Calculated properties

At the GGA-PBEsol level, ILa₂Ni₂ in P-6m2 shows a unit cell volume (Z = 1) of 124.4 Å³.

At the r²SCAN level, Cr25Ge3 in P-4m2 shows a unit cell volume of 364.6 Å³ and a number of formula units Z of 1.